Simulation summary

Cs2Gd2Bi2S (space group I4/mmm) | HSE06 | computed electronic band gap: 0.00 eV